HfW2O8 (hafnium tungsten oxide) (P2_13), Al incorporated on the Hf sublattice (AlHf)
functional: hybrid DFT (HSE06)
remark: further charges may be stable
acceptor ionization energy (0/−1): 1.31 eV
(0/−1) defect level below the bottom of the conduction band: 4.13 eV

ScGaIn2N4 (scandium gallium indium nitride) (Pm)
functional: DFT (PBEsol)
remark: doubtful
⟨ε_∞⟩: 7.097
orientationally averaged refractive index in the long-wavelength limit: 2.664

NbNi14Ge (niobium nickel germanide) (P4/mmm)
functional: DFT (r2SCAN)
cell volume per atom: 11 Å3/atom

Yb-Mg-Bi compound YbMg2Bi2 (P-3m1)
functional: r²SCAN+rVV10
N_5d(E_F) of Yb in states/(eV·Yb atom): 0.039
N_4f(E_F) of Yb in states/(eV·Yb atom): 0.35
N_6s(E_F) of Bi in states/(eV·Bi atom): 0.001
N_6p(E_F) of Bi in states/(eV·Bi atom): 0.013

Ga2TeS2 (I4_1md), for T = 300 K
functional: r²SCAN+rVV10
lattice thermal conductivity along the a axis within a single 100 nm grain: 2.1 W/m·K
κ_L ∥ b (within one 100 nm grain): 2.1 W/m·K
c-axis lattice thermal conductivity of a single 100 nm grain: 1.9 W/m·K

K2PbCr2O8 (R-3m)
functional: DFT-LDA
calculated largest gap near E_F: 2.297 eV
calculated energy separation between the highest filled and lowest empty states: 2.297 eV

AuInGeSe3 (Cmcm)
functional: DFT (r2SCAN)
conduction-band effective mass: 0.30 m0

Ti4NbN4 (titanium niobium nitride) (Cm)
functional: DFT (r2SCAN)
calculated band gap: 0.0 eV

Li2CrV3O8 (C2/c)
functional: r²SCAN+U
average on-site plus induced spin moment μ_s per Cr: 3 μB

a-Si0.79Ti0.13Al0.08Ox
functional: DFT (r2SCAN)
remark: a learned potential made the glass
dielectric constant κ (static): 4.700

CsNaHf2Ta32Bi4 (P4/mmm)
functional: r²SCAN+rVV10
calculated band gap: 0.0 eV

AuSi4Sb2 (C2/m), (001)-plane biaxial strain: +1%
functional: r²SCAN+SOC
calculated band gap: 0.0 eV